Simulation summary

We ran PET-OMat-S (machine-learned potential) on AlAs₂In₃N₂ [Pm, monoclinic] and found that its volume per atom is 23.0 Å^3/atom. We ran r²SCAN+rVV10 with HSE06 band edges on a film of tetragonal Ca₂ZnN₂(001) on monoclinic ScTaO₄(010) and found that its ΔEv (Ca₂ZnN₂ relative to ScTaO₄) is 3.74 eV and its ΔEc (Ca₂ZnN₂ relative to ScTaO₄) is -0.449 eV. When orthorhombic YF3 [Pnma] is calculated with r²SCAN, the αV/3 at 100 K is 7.3 ppm/°C, the αV/3 at 200 K is 12.7 ppm/°C, the αV/3 at 300 K is 14.8 ppm/°C, the αV/3 at 400 K is 15.6 ppm/°C and the αV/3 at 500 K is 16.1 ppm/°C. We ran r²SCAN+U+rVV10 and HSE06 on F₈OW₂ [P1, triclinic] and found that its maximum e33 over all directions is 0.10 C/m2, its largest longitudinal piezoelectric charge coefficient is 4.3 pC/N, its largest piezoelectric shear constant d is 12.1 pC/N, its absolute hydrostatic piezoelectric constant dh is 1.3 pC/N, its maximum longitudinal g coefficient is 82.1 mV m/N and its highest thickness coupling coefficient k_t² is 0.3 %.